Simulation summary

Ba2SmCu3O7 [Pmmm] | DFT-r2SCAN | real relative permittivity (n² − k²) at 633 nm: 2.1 | dielectric loss factor ε″ at 633 nm wavelength: 3.6
Ba4O3 [P-43m] | r2SCAN+rVV10 shifted to the HSE06 gap | direct-transition absorption coefficient α(589 nm): 20 per μm | photovoltaic efficiency limit of a 0.5 μm film from direct optical transitions: 10.9 %
PbPd2Pa2S6 [P-1] | DFT-r2SCAN | effective electron mass at 8° to the [1−10] direction: 1.3 m_e | effective electron mass at 10° to the [110] direction: 2.9 m_e | electron effective mass at 12° from c*: 11 m_e
BaCr3(BO3)4 [R32] | r2SCAN+U | net magnetization: 0.40 μB/atom